Calculated properties

Compound  Space group  System  Functional  Remark  Result
ordered PbZr0.5Ti0.5O3  P4mm, No. 99  Al on the Ti site (Al_Ti)  r2SCAN with HSE06 band edges  further charges may be stable  number of unpaired electrons in the +1 charge state 0.00; number of unpaired electrons in the 0 charge state 1; number of unpaired electrons in the -1 charge state 0.00
Ba3Sc4O9  R-3m, No. 166  La on the Ba site (La_Ba), site 6c at 0 0 0.42  r2SCAN with HSE06 band edges  -  number of unpaired electrons in the +1 charge state 0.00; number of unpaired electrons in the 0 charge state 1
Ag2BeGeSe4  I-4, No. 82  Be-on-Ge antisite defect (Be_Ge)  r2SCAN with HSE06 band edges  further charges may be stable  number of unpaired electrons in the 0 charge state 0.00; number of unpaired electrons in the -1 charge state 1; number of unpaired electrons in the -2 charge state 0.00
RbBSe3  P2_1/c, No. 14  As on the Se site (As_Se), site 4e at 0.44 0.68 0.68  r2SCAN+rVV10 with HSE06 band edges  -  number of unpaired electrons in the +1 charge state 0.00; number of unpaired electrons in the 0 charge state 1; number of unpaired electrons in the -1 charge state 0.00
Sr2Ta2O7  Cmcm, No. 63  O vacancy (V_O), site 8f at 0 0.21 0.01  r2SCAN with HSE06 band edges  further charges may be stable; The perfect crystal gains by a distortion that a defect or a carrier set off in another calculation, so it is probably unstable at 0 K, and these numbers are for the undistorted form  number of unpaired electrons in the +2 charge state 0.00; number of unpaired electrons in the +1 charge state 1
KCuS  Pnma, No. 62  K-on-Cu antisite defect (K_Cu)  r2SCAN+rVV10 with HSE06 band edges  -  number of unpaired electrons in the +1 charge state 1; number of unpaired electrons in the 0 charge state 0.00
IrPTe  Pbca, No. 61  P vacancy (V_P)  r2SCAN with HSE06 band edges  further charges may be stable  number of unpaired electrons in the +1 charge state 0.00; number of unpaired electrons in the 0 charge state 1
nordenskiöldine (CaSn(BO3)2)  -  Li on the Ca site (Li_Ca)  r2SCAN with HSE06 band edges  further charges may be stable  number of unpaired electrons in the 0 charge state 1; number of unpaired electrons in the -1 charge state 0.00
Ag3NbS4  P-43m, No. 215  Nb-on-Ag antisite defect (Nb_Ag)  r2SCAN+rVV10 with HSE06 band edges  -  number of unpaired electrons in the +1 charge state 1; number of unpaired electrons in the 0 charge state 0.00; number of unpaired electrons in the -1 charge state 1
MgSiO3  Pbca, No. 61  P on the Si site (P_Si), site 8c at 0.05 0.73 0.66  r2SCAN with HSE06 band edges  -  number of unpaired electrons in the +1 charge state 0.00; number of unpaired electrons in the 0 charge state 1; number of unpaired electrons in the -1 charge state 0.00
MgZn7Se8  F-43m  interstitial Se  r2SCAN with HSE06 band edges  -  number of unpaired electrons in the +2 charge state 0.00; number of unpaired electrons in the +1 charge state 1; number of unpaired electrons in the 0 charge state 0.00
Ti2O(PO4)2  P-1, No. 2  S on the O site (S_O), site 2i at 0.13 0.78 0.98  r2SCAN with HSE06 band edges  -  number of unpaired electrons in the +2 charge state 0.00; number of unpaired electrons in the +1 charge state 1; number of unpaired electrons in the 0 charge state 0.00
Ba2ZrTiO6  Fm-3m  Ti on Zr's site  r2SCAN with HSE06 band edges  further charges may be stable  number of unpaired electrons in the +2 charge state 0.00; number of unpaired electrons in the 0 charge state 0.00; number of unpaired electrons in the -1 charge state 1
ordered Ga0.875Al0.125P  F-43m, No. 216  Al vacancy (V_Al)  r2SCAN with HSE06 band edges  further charges may be stable  number of unpaired electrons in the +1 charge state 0.00; number of unpaired electrons in the -2 charge state 1; number of unpaired electrons in the -3 charge state 0.00
ScVO2(SeO3)2  P2_1/c, No. 14  Sc self-interstitial (Sc_i)  r2SCAN with HSE06 band edges  further charges may be stable  number of unpaired electrons in the +3 charge state 0.00; number of unpaired electrons in the 0 charge state 1
ZrO2  Pca2_1, No. 29  Mo on the Zr site (Mo_Zr)  r2SCAN with HSE06 band edges  -  number of unpaired electrons in the -4 charge state 0.00
monoclinic double perovskite Sr2InNbO6  -  W on the Nb site (W_Nb)  r2SCAN with HSE06 band edges  -  number of unpaired electrons in the +1 charge state 0.00; number of unpaired electrons in the 0 charge state 1; number of unpaired electrons in the -1 charge state 2
NaErO2  C2/c, No. 15  Cl on the O site (Cl_O), site 8f at 0.21 0.44 0.21  r2SCAN with HSE06 band edges  further charges may be stable  number of unpaired electrons in the +1 charge state 0.00; number of unpaired electrons in the 0 charge state 1
mullite-type Bi2Al4O9  -  Si on the Al site (Si_Al), site 4h at 0.15 0.66 0.5  r2SCAN with HSE06 band edges  further charges may be stable  number of unpaired electrons in the +1 charge state 0.00; number of unpaired electrons in the 0 charge state 1
monoclinic Bi4Ti3O12  -  Bi self-interstitial (Bi_i)  r2SCAN with HSE06 band edges  From another starting structure this defect rearranged the whole cell, so a lower form exists, its energies are upper limits, and its levels may be wrong  number of unpaired electrons in the +5 charge state 0.00; number of unpaired electrons in the +4 charge state 1; number of unpaired electrons in the +3 charge state 0.00; number of unpaired electrons in the +1 charge state 0.00; number of unpaired electrons in the -1 charge state 0.00
Ba3S4I2  C2/c, No. 15  Ba vacancy (V_Ba), site 4e at 0 0.18 0.25  r2SCAN+rVV10 with HSE06 band edges  further charges may be stable  number of unpaired electrons in the +1 charge state 3; number of unpaired electrons in the 0 charge state 2; number of unpaired electrons in the -1 charge state 1; number of unpaired electrons in the -2 charge state 0.00
scheelite-type SrCrO4  -  La on the Sr site (La_Sr)  r2SCAN with HSE06 band edges  further charges may be stable  number of unpaired electrons in the +1 charge state 0.00; number of unpaired electrons in the 0 charge state 1
pyrite-type RuS2  Pa-3  F on S's site  r2SCAN with HSE06 band edges  -  number of unpaired electrons in the +1 charge state 0.00; number of unpaired electrons in the 0 charge state 1
BaIn2O4  P2_1/m, No. 11  O vacancy (V_O), site 2e at 0.64 0.25 0.07  r2SCAN with HSE06 band edges  further charges may be stable  number of unpaired electrons in the +2 charge state 0.00; number of unpaired electrons in the +1 charge state 1; number of unpaired electrons in the 0 charge state 0.00